Calculated properties

Sc2GaAl (Fm-3m), (210) surface
functional: r2SCAN+rVV10
surface energy: 1.60 J/m^2

Nb2 Ru5 Ti3 (110) (P4/mmm), d_slab = 6.5 Å
functional: LDA
remark: doubtful: it includes the strain energy of another functional's geometry
surface energy: 2.89 J/m^2

lithium metavanadate (LiVO3) (C2/c), (100) slab
functional: r2SCAN
remark: perhaps lowered by a distortion
surface energy: 0.41 J/m^2

pseudobrookite ferric titanate (100), top layer a half layer of Fe2TiO5, then Fe2TiO5
functional: r2SCAN+U
surface energy: 1.04 J/m^2

Ti11O18 (P1), (120) surface
functional: r2SCAN
surface energy: 1.29 J/m^2

SrPdP (P213), (001) surface, 9.5 Å film
functional: PBEsol
surface energy: 1.05 J/m^2

NaZnMoO4(OH) (Pnma), (100) surface
functional: r2SCAN+rVV10
surface energy: 0.62 J/m^2

Ga1 Ir5 Ti2 (201) (P4/mmm)
functional: r2SCAN
surface energy: 2.31 J/m^2

Cu2 Ge1 S1 Se2 (100) (Cmc2_1), d_slab = 5.8 Å
functional: r2SCAN+rVV10
surface energy: 0.38 J/m^2

Na2CuAs (Cmcm), (110) surface, ending in Na over As
functional: r2SCAN
surface energy: 0.49 J/m^2

Mn5 Ti4 V3 (011) (Amm2)
functional: r2SCAN
surface energy: 2.25 J/m^2

Ce2Pd2Cd (P4/mbm), (201) surface, ending in half a plane of Cd over Ce
functional: r2SCAN
surface energy: 1.12 J/m^2